DFT-r2SCAN predicts that ZnGd<sub>2</sub>O<sub>4</sub>(100) surface (C2/m, #12) (O-terminated, with O and Gd beneath, from the bulk band edges) has a surface electron affinity (EA) of 2.84 eV.
HSE06+D3 predicts that InSe (C2/m, #12) ((100)-plane biaxial strain: +1.5%) has a lowest optical phonon frequency at Γ (imaginary shown as negative) of 67.81 cm⁻¹.
DFT-r2SCAN gives NbSbO4 (Cm) a V<sub>zz</sub>(Nb) of -6.56 ×10²¹ V/m², a Nb quadrupolar asymmetry parameter η<sub>Q</sub> of 0.47, a Nb quadrupolar coupling constant C<sub>Q</sub> (absolute value) of 50.8 MHz, a highest NQR transition frequency for Nb of 8.30 MHz, a V<sub>zz</sub>(Sb) of -27.2 ×10²¹ V/m² and a Sb quadrupolar asymmetry parameter η<sub>Q</sub> of 0.29.
r2SCAN with HSE06 band edges gives Fe vacancy in FeGa3 (P42/mnm) (remark: further charges may be stable) a ZPL energy for hole capture by the -1 charge state of 0.50 eV, an E<sub>rel</sub> (h⁺ capture at q = -1) of 0.09 eV, a peak emission energy E<sub>em</sub> for hole capture at charge -1 (if radiative) of 0.41 eV and an emission bandwidth at 300 K for hole capture by a center of charge -1 of 0.16 eV.
r2SCAN with HSE06 band edges gives Ho on Ca's site in CaPdP2O7 (Imma) (in the growth that favours it most) a formation energy (E<sub>F</sub> = E<sub>g</sub>/2) of 1.36 eV.
RPBE predicts that KZn4(BO3)3 (P2/c) has a calculated minimum direct band gap of 2.91 eV.
DFT-PBEsol gives Al<sub>2</sub>CoNi<sub>2</sub>FeMn<sub>2</sub> (P-4m2, #115) (in the Mn<sub>2</sub>FeIr<sub>2</sub>CoAl<sub>2</sub> lattice) a second-order elastic constant C<sub>13</sub> of 105.3 GPa, a second-order elastic constant C<sub>33</sub> of 195.1 GPa, a second-order elastic constant C<sub>44</sub> of 117.0 GPa, a maximum local spin moment of 3.043 μ_B, a ν<sub>VRH</sub> of 0.254 and a v<sub>L</sub> (polycrystal) of 6.019 km/s.
DFT-r2SCAN gives AmLiF<sub>4</sub> (I4<sub>1</sub>/a, #88) a calculated minimum direct band gap of 0.99 eV and a calculated E<sub>g</sub>^SOC of 0.59 eV.